* SrBa2As4 (space group Fdd2, orthorhombic), nitrogen substituting for arsenic, Wyckoff site 16b, x = 0.09, y = 0.33, z = 1.0: DFT-HSE06 (+/0) CTL above the VBM 0.33 eV, (+/0) CTL below the CBM 0.85 eV
* AlSb (space group F-43m), interstitial H: r2SCAN+rVV10 with HSE06 band edges (+/-) CTL above the VBM 0.60 eV, (+/-) CTL below the CBM 1.16 eV
* Ge2P2S6 (space group Pc, monoclinic), chlorine substituting for sulfur, Wyck. 2a, frac. coords. 0.48 0.45 0.28: DFT-HSE06 (+/-) CTL above the VBM 1.38 eV, (+/-) CTL below the CBM 1.51 eV
* monoclinic hafnium oxide, vacancy on the hafnium sublattice: PBE0 (remark: the host may rearrange around v_Hf(0); the host may rearrange around v_Hf(-1)) (0/-) CTL above the VBM 2.36 eV
* Hf2Na5F13 (space group C2/m, monoclinic), vacancy on the fluorine sublattice, 8j, frac. coords. 0.13 0.27 0.93: DD-RSH-CAM (remark: further charges may be stable) (+/0) CTL above the VBM 10.78 eV, (+/0) CTL below the CBM 2.76 eV, (0/-) CTL above the VBM 11.84 eV
* Ag2VO6As (space group P-1, triclinic), molybdenum substituting for arsenic: r2SCAN with HSE06 band edges (+/0) CTL above the VBM 2.32 eV, (+/0) CTL below the CBM 0.59 eV
* PrLiO2 (space group P21/c, monoclinic), iron substituting for lithium: DD-RSH-CAM (remark: further charges may be stable; 4f levels left out) (3+/2+) CTL above the VBM 0.04 eV, (3+/2+) CTL below the CBM 6.19 eV, (2+/+) CTL above the VBM 3.12 eV, (2+/+) CTL below the CBM 3.11 eV, (+/0) CTL above the VBM 4.74 eV, (+/0) CTL below the CBM 1.49 eV
* trirutile-type lithium hexafluorogermanate, vacancy on the fluorine sublattice, 4f site at (0.28, 0.28, 0): r2SCAN with HSE06 band edges (+/0) CTL above the VBM 5.59 eV, (+/0) CTL below the CBM 3.22 eV, (0/-) CTL above the VBM 6.04 eV, (0/-) CTL below the CBM 2.77 eV
* Rb3Ac2BiS6 (space group C2/m), F on S's site, site 8j at 0.23 0.34 0.71: DFT-HSE06 (remark: further charges may be stable) (+/-) CTL above the VBM 2.54 eV, (+/-) CTL below the CBM 1.22 eV
* ZnMgS2 (space group Pmc21, orthorhombic), zinc-on-sulfur antisite defect, Wyck. 2a, frac. coords. 0 0.17 0.39: DD-RSH-CAM (remark: further charges may be stable) (-/2-) CTL above the VBM 4.63 eV, (-/2-) CTL below the CBM 0.16 eV
* Hf3GeO8 (space group I-42m, tetragonal), niobium substituting for hafnium, 4d site at (0, 0.5, 0.25): DFT-HSE06 (+/0) CTL above the VBM 3.77 eV, (+/0) CTL below the CBM 2.62 eV, (0/-) CTL above the VBM 4.42 eV, (0/-) CTL below the CBM 1.97 eV
* ilmenite-type zinc metagermanate (space group R-3, rhombohedral), aluminum substituting for germanium: r2SCAN with HSE06 band edges (remark: further charges may be stable) (0/-) CTL above the VBM 1.02 eV, (0/-) CTL below the CBM 3.40 eV
* Mg3N2 (space group Ia-3), P on N's site, site 8a at 0 0 0: DFT-HSE06 (+/0) CTL above the VBM 0.48 eV, (+/0) CTL below the CBM 2.27 eV
* BiLaOSe2 (space group P4/nmm, tetragonal), vacancy on the oxygen sublattice: DD-RSH-CAM (remark: further charges may be stable; By its imaginary polar vibration the perfect crystal would distort at 0 K, and these numbers are for the undistorted form) (2+/+) CTL above the VBM 0.92 eV, (2+/+) CTL below the CBM 0.00 eV, (+/0) CTL above the VBM 0.92 eV, (+/0) CTL below the CBM 0.00 eV
* HgCu2SiSe3S (space group Cm, monoclinic), phosphorus substituting for silicon: r2SCAN with HSE06 band edges (+/0) CTL above the VBM 1.07 eV, (+/0) CTL below the CBM 0.01 eV
* GaTeCl (space group Pnnm, orthorhombic), vacancy on the chlorine sublattice: DFT-HSE06 (+/0) CTL above the VBM 1.63 eV, (+/0) CTL below the CBM 1.40 eV, (0/-) CTL above the VBM 1.69 eV, (0/-) CTL below the CBM 1.34 eV